Pt₄Zn₃Ge₃ (P2/m, #10)
functional: PET-OMAD-S (machine-learned potential)
cell volume: 162.2 Å³
number of atoms in the cell: 10
volume per atom: 16.22 Å³

RbCu₂VS₄ (Ama2, #40)
functional: BEEF-vdW
cell volume: 778.9 Å³
number of atoms in the cell: 32